{"compound": "C8H13Br2NO4", "space_group": "P21", "method": "r2SCAN+rVV10", "electric field gradient Vzz at N [×10²¹ V/m²]": -3.52, "N-site field-gradient asymmetry parameter": 0.13, "magnitude of CQ(N) [MHz]": 1.74, "frequency of the uppermost N NQR line [MHz]": 1.36}
{"compound": "Co5CuGa6", "space_group": "P2/m", "method": "DFT (r2SCAN)", "electric field gradient Vzz at Cu [×10²¹ V/m²]": -1.28, "Cu-site field-gradient asymmetry parameter": 0.48, "magnitude of CQ(Cu) [MHz]": 6.78, "frequency of the uppermost Cu NQR line [MHz]": 3.52}
{"compound": "KTlIn2I4", "space_group": "P2/m", "method": "r2SCAN+rVV10", "electric field gradient Vzz at K [×10²¹ V/m²]": -0.058, "K-site field-gradient asymmetry parameter": 0.26, "magnitude of CQ(K) [MHz]": 0.084, "frequency of the uppermost K NQR line [MHz]": 0.043, "electric field gradient Vzz at Tl [×10²¹ V/m²]": 0.24, "Tl-site field-gradient asymmetry parameter": 0.98}
{"compound": "Ba3Zn2(BO3)3F", "space_group": "Pnma", "method": "DFT (r2SCAN)", "electric field gradient Vzz at Zn [×10²¹ V/m²]": -3.93, "Zn-site field-gradient asymmetry parameter": 0.61, "magnitude of CQ(Zn) [MHz]": 11.6, "frequency of the uppermost Zn NQR line [MHz]": 3.27, "electric field gradient Vzz at F [×10²¹ V/m²]": 1.39, "F-site field-gradient asymmetry parameter": 0.11}
{"compound": "Tl8SnO6", "space_group": "R-3", "method": "r2SCAN+rVV10", "electric field gradient Vzz at Sn [×10²¹ V/m²]": -4.35, "Sn-site field-gradient asymmetry parameter": 0.00, "electric field gradient Vzz at O [×10²¹ V/m²]": 3.18, "O-site field-gradient asymmetry parameter": 0.65, "magnitude of CQ(O) [MHz]": 1.97, "frequency of the uppermost O NQR line [MHz]": 0.552}
{"compound": "VAuGa", "space_group": "C2/m", "method": "DFT (r2SCAN)", "electric field gradient Vzz at Ga [×10²¹ V/m²]": -5.81, "Ga-site field-gradient asymmetry parameter": 0.13, "magnitude of CQ(Ga) [MHz]": 24.0, "frequency of the uppermost Ga NQR line [MHz]": 12.0}
{"compound": "CsRb2PuF6", "space_group": "P21/c", "method": "r2SCAN+U", "electric field gradient Vzz at Cs [×10²¹ V/m²]": -10.1, "Cs-site field-gradient asymmetry parameter": 0.17, "magnitude of CQ(Cs) [MHz]": 0.840, "frequency of the uppermost Cs NQR line [MHz]": 0.179, "electric field gradient Vzz at Rb [×10²¹ V/m²]": -3.85, "Rb-site field-gradient asymmetry parameter": 0.96}
{"compound": "Y5Ni2Bi", "space_group": "I4/mcm", "method": "DFT (r2SCAN)", "electric field gradient Vzz at Ni [×10²¹ V/m²]": 2.80, "Ni-site field-gradient asymmetry parameter": 0.89, "magnitude of CQ(Ni) [MHz]": 11.0, "frequency of the uppermost Ni NQR line [MHz]": 6.16, "electric field gradient Vzz at Bi [×10²¹ V/m²]": 1.38, "Bi-site field-gradient asymmetry parameter": 0.00}
{"compound": "BaGeSiS4", "space_group": "P21/m", "method": "r2SCAN+rVV10", "electric field gradient Vzz at Ba [×10²¹ V/m²]": 3.90, "Ba-site field-gradient asymmetry parameter": 0.87, "magnitude of CQ(Ba) [MHz]": 22.2, "frequency of the uppermost Ba NQR line [MHz]": 12.4, "electric field gradient Vzz at Ge [×10²¹ V/m²]": -11.5, "Ge-site field-gradient asymmetry parameter": 0.35}
{"compound": "CaIn2P2", "space_group": "R-3m", "method": "r2SCAN+rVV10", "electric field gradient Vzz at Ca [×10²¹ V/m²]": 0.52, "Ca-site field-gradient asymmetry parameter": 0.00, "magnitude of CQ(Ca) [MHz]": 0.518, "frequency of the uppermost Ca NQR line [MHz]": 0.111, "electric field gradient Vzz at In [×10²¹ V/m²]": -10.4, "In-site field-gradient asymmetry parameter": 0.00}
{"compound": "Na2U2O5F2", "space_group": "I4/mmm", "method": "r2SCAN+U", "electric field gradient Vzz at Na [×10²¹ V/m²]": -1.21, "Na-site field-gradient asymmetry parameter": 0.00, "magnitude of CQ(Na) [MHz]": 3.03, "frequency of the uppermost Na NQR line [MHz]": 1.52, "electric field gradient Vzz at F [×10²¹ V/m²]": 3.65, "F-site field-gradient asymmetry parameter": 0.00}
{"compound": "VWIr3", "space_group": "P-1", "method": "DFT (r2SCAN)", "electric field gradient Vzz at V [×10²¹ V/m²]": -1.24, "V-site field-gradient asymmetry parameter": 0.24, "magnitude of CQ(V) [MHz]": 1.56, "frequency of the uppermost V NQR line [MHz]": 0.333, "electric field gradient Vzz at W [×10²¹ V/m²]": 6.95}
{"compound": "K2PbInBr5", "space_group": "Cmc21", "method": "r2SCAN+rVV10", "electric field gradient Vzz at Pb [×10²¹ V/m²]": -7.83, "Pb-site field-gradient asymmetry parameter": 0.34, "electric field gradient Vzz at In [×10²¹ V/m²]": 4.42, "In-site field-gradient asymmetry parameter": 0.38, "magnitude of CQ(In) [MHz]": 82.5, "frequency of the uppermost In NQR line [MHz]": 13.6}
{"compound": "Ta4GaC2As", "space_group": "P-6m2", "method": "DFT (r2SCAN)", "electric field gradient Vzz at Ga [×10²¹ V/m²]": -13.0, "Ga-site field-gradient asymmetry parameter": 0.00, "magnitude of CQ(Ga) [MHz]": 53.5, "frequency of the uppermost Ga NQR line [MHz]": 26.8, "electric field gradient Vzz at C [×10²¹ V/m²]": 0.11, "C-site field-gradient asymmetry parameter": 0.00}
{"compound": "Sr2Zn2O2SeS", "space_group": "P3m1", "method": "DFT (r2SCAN)", "electric field gradient Vzz at Se [×10²¹ V/m²]": -7.39, "Se-site field-gradient asymmetry parameter": 0.00, "electric field gradient Vzz at S [×10²¹ V/m²]": -6.24, "S-site field-gradient asymmetry parameter": 0.00, "magnitude of CQ(S) [MHz]": 10.5, "frequency of the uppermost S NQR line [MHz]": 5.23}
{"compound": "Nb3Ru4Sn", "space_group": "Pmma", "method": "DFT (r2SCAN)", "electric field gradient Vzz at Sn [×10²¹ V/m²]": -2.79, "Sn-site field-gradient asymmetry parameter": 0.85}